Zr5Au3S (P6_3/mcm, No. 193); r2SCAN; convex hull distance ΔE_hull 0.0 meV atom⁻¹; E_coh 5.46 eV per atom; density of states at the Fermi level 0.85 per eV per atom; band-structure Sommerfeld coefficient γ_band 18.00 mJ/(mol K²); density ρ 10.18 g/cm³; ΔE_f with SOC -0.867 eV per atom